Calculated properties

[r²SCAN] tetragonal SnRh₅YP₂ (P4/mmm): interband ε2 (0.5 eV) = 55, interband ε2 (0.75 eV) = 28, interband ε2 (1 eV) = 33, interband ε2 (1.25 eV) = 45, interband ε2 (1.5 eV) = 60, interband ε2 (2 eV) = 32
[r²SCAN] cubic RuNiHfSc (F4̄3m): interband ε2 (3 eV) = 13, interband ε2 (5 eV) = 13
[r²SCAN] tetragonal SnPd₂CaSb (P4/nmm): interband ε2 (0.5 eV) = 40, interband ε2 (0.75 eV) = 37, interband ε2 (1 eV) = 22, interband ε2 (1.25 eV) = 19, interband ε2 (1.5 eV) = 16, interband ε2 (2 eV) = 8.0
[r²SCAN] FePt2Cu (P4/mmm): interband ε2 (3 eV) = 15, interband ε2 (5 eV) = 5.9
[r²SCAN] La2AgZn5 (Cmcm): interband ε2 (3 eV) = 8.7, interband ε2 (5 eV) = 6.5
[r²SCAN] cubic GaRh₂Mg₃ (Fd3̄m): interband ε2 (3 eV) = 11, interband ε2 (5 eV) = 5.4
[r²SCAN] tetragonal GaIr₂CaAs (P4/nmm): interband ε2 (0.5 eV) = 55, interband ε2 (0.75 eV) = 43, interband ε2 (1 eV) = 23, interband ε2 (1.25 eV) = 19, interband ε2 (1.5 eV) = 18, interband ε2 (2 eV) = 14
[r²SCAN] Sc3Rh2Pd (P4/mmm): interband ε2 (0.5 eV) = 103, interband ε2 (0.75 eV) = 49, interband ε2 (1 eV) = 21, interband ε2 (1.25 eV) = 15, interband ε2 (1.5 eV) = 13, interband ε2 (2 eV) = 9.1